{"formula": "Ca₅VN₅", "sg": "No. 57", "xc": "r²SCAN shifted to the HSE06 gap", "zero-frequency electronic refractive index": 2.39, "ε_∞": 5.71, "refractive index at 589 nm": 2.57, "long-wavelength birefringence": 0.040, "birefringence Δn at 589 nm": 0.042, "V_d": 9.3}